crystal & symmetry & system & method & result \\
\hline
AlBAs2 & R3m & - & r²SCAN & mass per unit volume 4.276 g/cm³; mean nearest-neighbour distance 2.198 angstrom; a-axis lattice constant 3.695 angstrom; lattice constant c 36.97 angstrom; mean distance d$_{avg}$ of the 4 nearest atoms from the Al site 2.375 angstrom \\
NdCuW$_{2}$O$_{8}$ & P-1 & valence-band holes & HSE06 & Seebeck coefficient (1e+18 cm⁻³ doping, 900 K) 769 uV/K; Seebeck coefficient (1e+19 cm⁻³ doping, 900 K) 571 uV/K; Seebeck coefficient (1e+20 cm⁻³ doping, 900 K) 372 uV/K; Seebeck coefficient (1e+21 cm⁻³ doping, 900 K) 174 uV/K \\